Simulation summary

r²SCAN+rVV10 with HSE06 band edges run on trigonal CaCd₂P₂(101̄1)/tetragonal AgAlSe₂(110) heterojunction, lattice match 2 finished: valence offset (film less substrate) = 0.713 eV, conduction offset (film less substrate) = 0.0190 eV
HSE06 hybrid DFT run on Br₆RbTiTl₂ (#2) finished: calculated least direct gap = 2.61 eV, calculated band gap with spin-orbit coupling = 2.36 eV
r2SCAN meta-GGA run on Ba₃O₅SSc₂ (#123) finished: isochoric specific heat at 298 K = 0.382 J/(g K)
GGA-PBEsol run on Ga5N3As2 (R3m), on the lattice of Ga5N3P2 finished: lowest optical phonon at the zone centre (negative if imaginary) = 34.65 cm⁻¹